Q: What does r2SCAN+rVV10 give for Hg3W8Se16 [P-3m1]?
A: The net magnetization is 0.00 μB per atom.

Task: estimate the r2SCAN+rVV10 result for As2O2Cl6 [P21/c].
Answer: O quadrupolar coupling magnitude 8.21 MHz and highest zero-field quadrupole resonance frequency of the O nuclei 2.33 MHz

Task: estimate the r2SCAN+rVV10 result for Ga2GeTe [I-42d] (600 K).
Answer: phonon frequency below which 50% of the heat is carried 43 1/cm and phonon frequency below which 90% of the heat is carried 93 1/cm

Task: estimate the HSE06 hybrid DFT result for a Cl substitutional on O (Cl_O) in M'-lutetium tantalate [P2/c] (4g site at (0.25, 0.08, 0.59)) (remark: further charges may be stable).
Answer: (0/+) level relative to the valence band maximum 4.79 eV and (0/+) level's depth below the conduction band minimum 0.96 eV

Q: What does r2SCAN+U give for Sr5Mn5O13 [P4/m]?
A: The ΔEf is -2.59 eV per atom.

Task: estimate the r2SCAN meta-GGA result for the (001) surface of YPtAl2 [Cmcm] (ending in Al over YPt).
Answer: change in distance of the outermost Al atoms from the slab midplane on relaxation -0.13 Å

Task: estimate the DD-RSH-CAM result for a vanadium self-interstitial in scheelite-type yttrium orthovanadate.
Answer: (-/0) level relative to the valence band maximum 4.86 eV

Q: What does r2SCAN+rVV10 give for P/Se site exchange in Mg2P2Se6 [R-3] (charge: 0)?
A: The defect formation energy E_form of a closely spaced antisite pair is 3.57 eV.

Task: estimate the r2SCAN meta-GGA result for MoFeSi [F-43m] (600 K).
Answer: force from third-order IFCs as % of that from second-order IFCs at classical thermal displacements 14, 4ph percentage of the scattering rate of heat-carrying modes 4 and percentage contribution of tunneling to thermal conductivity 0.00

Task: estimate the r2SCAN+rVV10 result for Tl3La2DyTe6 [C2/m] (remark: 4f levels left out).
Answer: calculated electronic band gap 1.05 eV

Task: estimate the r2SCAN meta-GGA result for LaYb3H9 [P3m1].
Answer: mass density 7.21 g/cc, formation energy with respect to competing phases 22 meV per atom, cohesive energy Ec 3.08 eV per atom and density of states at the Fermi level 0.74 per eV per atom

Q: What does DD-r2SCANH with spin-orbit coupling give for Tl5VO5 [I-4]?
A: The excess of the smallest direct bandgap over the fundamental bandgap at the DD-r2SCANH level is 0.31 eV.

Task: estimate the r2SCAN meta-GGA result for CaAg4F6 [P1].
Answer: hull distance 52 meV per atom, cohesive energy Ec 3.66 eV per atom and mass density 6.16 g/cc

Task: estimate the r2SCAN+rVV10 result for Cu2TeI4 [I4/m].
Answer: electric field gradient (EFG) Vzz at copper nuclei -0.54 ×10²¹ V/m², (Vxx − Vyy)/Vzz at the Cu site 0.00, Cu quadrupolar coupling magnitude 2.87 MHz, highest zero-field quadrupole resonance frequency of the Cu nuclei 1.44 MHz, electric field gradient (EFG) Vzz at tellurium nuclei -132 ×10²¹ V/m² and (Vxx − Vyy)/Vzz at the Te site 0.00

Q: What does r2SCAN meta-GGA give for SrZr4N6 [Cmcm]?
A: The zirconium 4d occupation number per atom is 2.1, the mean energy of the filled zirconium 4d states measured from the valence band edge is -2.84 eV, the nitrogen 2p occupation number per atom is 4.2 and the mean energy of the filled nitrogen 2p states measured from the valence band edge is -2.20 eV.

Q: What does r2SCAN+rVV10 give for Pm-3m ErMg(110) on R-3m GeSb2Te4(0001) (remark: this method failed a lab check: work of separation)?
A: The separation work is 1.71 J/m^2.

Q: What does r2SCAN meta-GGA give for La2ScAgO [P4/mmm]?
A: The reflectance at a wavelength of 450 nm is 44 %, the reflectance at a wavelength of 550 nm is 61 %, the reflectance at a wavelength of 633 nm is 60 % and the reflectance at a wavelength of 650 nm is 58 %.

Q: What does r2SCAN+rVV10 give for RbLi2PaBr8 [C2/m]?
A: The hull distance is 97 meV per atom, the cohesive energy Ec is 3.53 eV per atom, the mass density is 3.62 g/cc and the DFT+SOC formation energy is -1.638 eV per atom.

Task: estimate the r2SCAN shifted to the HSE06 gap result for SrCa2IrO6 [P2_1/c].
Answer: calculated absorption threshold measured from the band-gap energy 0.10 eV, direct absorption edge (α = 10 μm⁻¹) 2.42 eV, absorption coefficient at 589 nm from direct transitions 0.00 per μm and ideal PCE at 0.5 μm absorber thickness (direct transitions only) 16.0 %

Q: What does r2SCAN+rVV10 give for K2UZr2Te6 [C2/m]?
A: The Zr quadrupolar coupling magnitude is 11.0 MHz and the highest zero-field quadrupole resonance frequency of the Zr nuclei is 3.30 MHz.

Q: What does r2SCAN meta-GGA give for the (0 1 0) face of Ba2BiCu2S5 [C2/m] (Ba2BiCu2S5-terminated, with Ba2BiCu2S5 beneath)?
A: The γ_surf is 0.57 J/m^2.

Q: What does r2SCAN+U give for cubic cesium manganese fluoride [Pm-3m]?
A: The G-modulus is 33.6 GPa, the E-modulus is 86.6 GPa, the transverse contraction ratio is 0.29, the mass density is 5.00 g/cc, the bulk modulus is 68.1 GPa and the AU is 0.01.

Q: What does r2SCAN meta-GGA give for a neutral F vacancy defect (Vac_F) (5-fold site) in Fr4TlF5 [I4] (supercell of 40 atoms)?
A: The total magnetization of the cell is 1 Bohr magnetons and the maximum site-projected spin moment is 0.194 Bohr magnetons.

Task: estimate the r2SCAN+U result for Mn2Rh2O7 [Fd-3m].
Answer: second-order elastic constant C11 307 GPa, second-order elastic constant C12 96.6 GPa and second-order elastic constant C44 61.0 GPa